Simulation summary

crystal; space group; method; result; observed
C8H17N5O2; P-1; r²SCAN+rVV10 shifted to the HSE06 gap; "refractive index at 589 nm (at 33° from b) 1.52; refractive index at 589 nm (at 25° from c) 1.70; refractive index at 589 nm (at 41° from a) 1.79"; -
Na2Zn(SO4)2·4H2O; P21/c; r²SCAN shifted to the HSE06 gap; "refractive index at 589 nm (at 37° from c) 1.53; refractive index at 589 nm (at 46° from a) 1.54; refractive index at 589 nm (along b) 1.55"; refractive index 1.515 (at 589 nm, greatest principal value)
C15H16BrNO4; P2_1; r²SCAN+rVV10 shifted to the HSE06 gap; "refractive index at 589 nm (along b) 1.68; refractive index at 589 nm (along a) 1.72; refractive index at 589 nm (perpendicular to the ab plane) 1.78"; -
C38H34Br2P2Pd; P-1; r²SCAN+rVV10 shifted to the HSE06 gap; "refractive index at 589 nm (at 39° from b) 1.91; refractive index at 589 nm (at 29° from c) 1.92; refractive index at 589 nm (at 49° from a) 1.95"; -
Tl3La2PmS6; C2/m; r²SCAN+rVV10 shifted to the HSE06 gap; "refractive index at 589 nm (along a) 2.70; refractive index at 589 nm (along b) 2.70; refractive index at 589 nm (perpendicular to the ab plane) 2.72"; -
LaTl3O6; P2_1/m; r²SCAN shifted to the HSE06 gap; "refractive index at 589 nm (at 14° from a) 2.59; refractive index at 589 nm (at 33° from c) 2.76; refractive index at 589 nm (along b) 2.76"; -
Fe2Sr2OS2F2; I4/mmm; r²SCAN shifted to the HSE06 gap; "refractive index at 589 nm (across c) 2.22; refractive index at 589 nm (along c) 1.99"; -
Ba3SiO; Pnma; r²SCAN+rVV10 shifted to the HSE06 gap; "refractive index at 589 nm (along a) 3.10; refractive index at 589 nm (along b) 3.14; refractive index at 589 nm (along c) 3.18"; -